Calculated properties

Compound; Space group; Case; Functional; Result
YBS₃; P2₁/c; holes; r²SCAN + spin-orbit coupling; "Seebeck coefficient at 600 K (doping 1e+18 per cm³) 705 μV/K; Seebeck coefficient at 600 K (doping 1e+19 per cm³) 507 μV/K; Seebeck coefficient at 600 K (doping 1e+20 per cm³) 311 μV/K; Seebeck coefficient at 600 K (doping 1e+21 per cm³) 136 μV/K"
Sr2ScIn3O8; Cm; -; r²SCAN+D3(BJ)-ATM; mean electron mass 0.36 m_e